DFT results

Ca4Pd4Si3 [C2/c] / r2SCAN / conventional cell volume (Z = 4) 874.3 Å³
B3 magnesium selenide / PBEsol / unit cell volume 209.7 Å³ / number of formula units Z 4
Pb2HgZnSe4 [Pmmm] / PBEsol / volume of the unit cell 197.9 Å³ / number of formula units Z 1
Na3PuO4(O2) [P2_1/c] / r2SCAN / unit cell volume 270.2 Å³ / number of atoms in the cell 20 / volume per atom 13.51 Å³
smithsonite (zinc(II) carbonate) [R-3c] / LDA / unit cell volume (hexagonal axes, 30 atoms) 270.8 Å³
Fr2CoO3 [C2/m] / r2SCAN+U / volume of the unit cell (Z = 4) 559.7 Å³
ScGaP2O8 [P-4] / PBE / unit cell volume 199.6 Å³ / number of formula units Z 1 / volume per atom 16.64 Å³
CuAgSe4O10 [P-1] / r2SCAN+D3(BJ) / volume of the conventional unit cell (16 atoms) 232.6 Å³ / volume per atom 14.54 Å³